Simulation summary

Nb6Cr5Fe (space group Immm) by r²SCAN → E_above_hull 154 meV per atom, E_coh per atom 4.91 eV atom⁻¹, N(E_F) 0.73 per eV per atom, unrenormalized Sommerfeld coefficient γ_0 20.8 mJ/(mol K²), crystal density 8.19 g/cm3
MnAs₂ (space group Pnnm, #58) by r²SCAN → E_above_hull 21 meV per atom, E_coh per atom 3.27 eV atom⁻¹, N(E_F) 0.31 per eV per atom, unrenormalized Sommerfeld coefficient γ_0 2.19 mJ/(mol K²), crystal density 6.13 g/cm3
ScPd₂Cd (space group Fm3̄m, #225) by r²SCAN → E_above_hull 0.0 meV per atom, E_coh per atom 4.07 eV atom⁻¹, N(E_F) 0.56 per eV per atom, unrenormalized Sommerfeld coefficient γ_0 5.32 mJ/(mol K²), crystal density 8.92 g/cm3
Ni4CuAl2 (space group P21/m) by r²SCAN → E_above_hull 72 meV per atom, E_coh per atom 4.61 eV atom⁻¹, N(E_F) 0.54 per eV per atom, unrenormalized Sommerfeld coefficient γ_0 8.96 mJ/(mol K²), crystal density 7.40 g/cm3
YGe (space group Cmcm, #63) by r²SCAN → E_above_hull 28 meV per atom, E_coh per atom 4.95 eV atom⁻¹, N(E_F) 0.46 per eV per atom, unrenormalized Sommerfeld coefficient γ_0 2.16 mJ/(mol K²), crystal density 5.87 g/cm3
CoNi₅Rh₄ (space group C2/m, #12) by r²SCAN → E_above_hull 21 meV per atom, E_coh per atom 4.96 eV atom⁻¹, N(E_F) 0.87 per eV per atom, unrenormalized Sommerfeld coefficient γ_0 20.5 mJ/(mol K²), crystal density 10.46 g/cm3
DyRu₂Zn₂₀ (space group Fd3̄m, #227) by r²SCAN → E_above_hull 7 meV per atom, N(E_F) 0.30 per eV per atom, unrenormalized Sommerfeld coefficient γ_0 16.3 mJ/(mol K²), crystal density 8.00 g/cm3
TmCo5P3 (space group Pnma) by r²SCAN → E_above_hull 0.0 meV per atom, N(E_F) 0.38 per eV per atom, unrenormalized Sommerfeld coefficient γ_0 8.10 mJ/(mol K²), crystal density 8.66 g/cm3, total magnetic moment μ_tot excluding 4f electrons 0.00 μB per formula unit